Simulation summary

RbAg2AsO4 (space group I-42m)
functional: DFT (r2SCAN)
formation energy: -1.14 eV per atom

Ge6SiC (space group Pm)
functional: DFT-PBEsol
formation energy: 0.30 eV per atom

Sc3PtZn2 (space group P-3m1)
functional: DFT (r2SCAN)
formation energy: -0.74 eV per atom

TiWGeSi3 (space group C2)
functional: MS2
remark: doubtful: it includes the strain energy of another functional's geometry
formation energy: -0.26 eV per atom